| formula | symmetry | system | theory | remark | result |
|---|---|---|---|---|---|
| Al<sub>3</sub>NiW<sub>2</sub> | R-3m | - | EAM (force field) | doubtful: it relaxed to a cell whose proportions differ from the given one's by over 8% | bulk modulus 176 GPa |
| BaAl<sub>2</sub>Ge<sub>0.5</sub>Si<sub>1.5</sub> | I4/mmm | random solid solution | r2SCAN | - | mean nearest neighbour distances (Al–Ge) 2.58 Å; mean nearest neighbour distances (Al–Si) 2.54 Å |
| Fe<sub>2</sub>Rb<sub>2</sub>S<sub>4</sub>U | C2/m | - | r2SCAN | - | magnetic moment 0.4 μB/atom |
| Al<sub>2</sub>Ba<sub>3</sub>Bi<sub>4</sub> | C2/c | - | r²SCAN shifted to the HSE06 gap + spin-orbit coupling | - | refractive index at 589 nm (along c) 3.72; refractive index at 589 nm (perpendicular to the bc plane) 3.67; refractive index at 589 nm (along b) 3.91 |
| KLi<sub>4</sub>NbO<sub>5</sub> | P-1 | Li antisite on the K site, defect formation energy minimized over growth conditions | r²SCAN with HSE06 band edges | further charges may be stable | formation energy with Fermi level at valence band top (charge 0) 0.43 eV |
| Co6Ge5 | C2/m | - | r2SCAN | - | magnetisation 0.23 T; spin polarisation at Fermi level -8 % |
| IrPt<sub>6</sub>Zn | C2/m | - | r2SCAN | - | sizes of spin moments (with spin-orbit coupling, Ir) 0.12 μB; net spin moment (with spin-orbit coupling) 0.29 μB per formula unit |
| PrYbSe3(011) slab | Cmcm | top layer Se, then Se, Se and Pr2Yb2 | r²SCAN+rVV10 | - | work function 6.1 eV |
| Ag<sub>2</sub>SSnTe<sub>3</sub>Zn | Cm | biaxially strained by +1% in the (001) plane | HSE06 | - | theoretical band gap 0.4 eV |
| CaGa<sub>4</sub>Pt<sub>2</sub>Y | Amm2 | - | r2SCAN | - | bulk modulus 97 GPa |
| AlAs<sub>3</sub>GaIn | Cc | - | GFN1-xTB (tight binding) | - | shear modulus (Hill average) 22.03 GPa; Young's modulus (Hill average) 58.15 GPa; Poisson's ratio (Hill average) 0.320; Vickers hardness (empirical estimate) 3.326 GPa; longitudinal speed of sound in a polycrystal 4.024 km/s; transverse speed of sound in a polycrystal 2.071 km/s |
| quadruple perovskite Cu<sub>3</sub>Fe<sub>4</sub>HoO<sub>12</sub> | - | - | r²SCAN+U | - | mean phonon frequency (Ho) 84 cm-1; mean phonon frequency (Cu) 270 cm-1; mean phonon frequency (Fe) 255 cm-1; mean phonon frequency (O) 443 cm-1 |
| GaIn<sub>6</sub>N<sub>8</sub>Y | P-42m | - | r2SCAN | - | lattice constant a 4.968 Å; lattice constant c 9.923 Å |
| Ge<sub>2</sub>MnPd<sub>7</sub> | I4/mmm | - | r2SCAN | - | states at the Fermi level per eV per atom of its element (Mn 3d) 0.18; states at the Fermi level per eV per atom of its element (Pd 4d) 0.19; states at the Fermi level per eV per atom of its element (Ge 4s) 0.073; states at the Fermi level per eV per atom of its element (Ge 4p) 0.37 |
| In<sub>2</sub>SSe<sub>2</sub> | C2/m | at T = 300 K | r²SCAN+rVV10 | - | lattice thermal conductivity 2.4 W/(m K); isotopically pure lattice thermal conductivity 2.4 W/(m K); lattice thermal conductivity in 100 nm grains 1.7 W/(m K); lattice thermal diffusivity 1.6 mm²/s; isochoric heat capacity 1.45 MJ/(m³ K); heat capacity weighted anharmonic linewidth percent of frequency 3.3 |
| FeO<sub>12</sub>TiV<sub>4</sub> | C2 | - | HSE06 | - | sizes of the largest moments within atomic spheres (Fe) 3.47 μB; sizes of the largest moments within atomic spheres (V) 0.71 μB |
| Pt5NiGe3 | Amm2 | - | vdW-DF2 | doubtful: it includes the strain energy of another functional's geometry | formation energy -0.1 eV/atom |
| Au<sub>3</sub>La<sub>2</sub>MgSn<sub>4</sub> | P-4m2 | - | r2SCAN | - | field gradient Vzz (La) 6.16 ×10²¹ V/m²; field gradient's asymmetry (La) 0.34; quadrupole coupling size (La) 30.7 MHz; highest NQR line (La) 6.49 MHz; field gradient Vzz (Mg) -1.19 ×10²¹ V/m²; field gradient's asymmetry (Mg) 0.00 |
| As<sub>2</sub>O<sub>9</sub>Zr<sub>2</sub> | C2/m | at T = 300 K | r2SCAN | - | cubic forces at classical thermal displacements percent of harmonic 15; four phonon percent of heat carrying phonons scattering 26; tunnelling percent of conductivity 15 |
| Co<sub>2</sub>P<sub>2</sub>Zr | I4/mmm | - | PBEsol | - | formation energy -1.1 eV/atom |
| B<sub>2</sub>Fe<sub>5</sub>Nb<sub>2</sub>V | P4/mbm | - | r2SCAN | - | log moment slope with log volume 7.23; hydrostatic bulk modulus 174 GPa |
| Pm-3m BaSnO3(110) on Fd-3m Ca2Ta2O7(110) | - | - | r²SCAN+rVV10 | - | work of separation 1.15 J/m²; shortest distance across 1.97 Å; interface dipole -0.15 eV |
| NdNiGa2 | Cmmm | - | r²SCAN+rVV10 | - | density 7.62 g/cm³; energy above competing phases -18 meV/atom; states at Fermi level 0.55 per eV per atom |
| Br<sub>4</sub>Nb | C2/m | at T = 600 K | r²SCAN+rVV10 | - | cubic forces at classical thermal displacements percent of harmonic 25; four phonon percent of heat carrying phonons scattering 28; tunnelling percent of conductivity 14 |
| SiC<sub>2</sub>N<sub>6</sub>H<sub>12</sub>F<sub>6</sub> | C2/m | - | r²SCAN+rVV10 | - | rms displacement along one axis at 0 K (Si) 0.052 Å; rms displacement along one axis at 0 K (C) 0.065 Å; rms displacement along one axis at 0 K (N) 0.079 Å; rms displacement along one axis at 0 K (H) 0.143 Å; rms displacement along one axis at 0 K (F) 0.072 Å |
| cubic Na3PSe4 | I-43m | - | r2SCAN | - | bulk modulus 23 GPa |
| Ba<sub>2</sub>BrLiO<sub>6</sub> | Fm-3m | - | LDA | doubtful: the gap is so narrow that the bands may be inverted | electron effective mass 0.39 m_e |
| Bi<sub>2</sub>NbTi | P4mm | - | phonons alone in r²SCAN, at 300 K | - | mean free path of electrons at 300 K in r2SCAN 16.3 nm |
| NpRb<sub>3</sub>Te<sub>8</sub>Y<sub>3</sub> | R-3m | - | r²SCAN+rVV10 | - | sizes of spin moments (with spin-orbit coupling, Np) 3.11 μB; net spin moment (with spin-orbit coupling) 2.91 μB per formula unit |
| Cs<sub>3</sub>Pu<sub>2</sub>Se<sub>6</sub>Y | C2/m | - | r²SCAN+rVV10 | - | magnetic moment 0.0 μB/atom |
| C<sub>4</sub>H<sub>8</sub>BNaO<sub>4</sub> | C2/c | - | r²SCAN+rVV10 | - | nearest neighbours (H–C) 1.09 Å; nearest neighbours (C–O) 1.42 Å; nearest neighbours (B–O) 1.46 Å; nearest neighbours (Na–O) 2.34 Å |
| RhCo5 | P4/mmm | - | HSE06 | - | lowest optical phonon at the zone centre (negative if imaginary) 93.08 cm⁻¹ |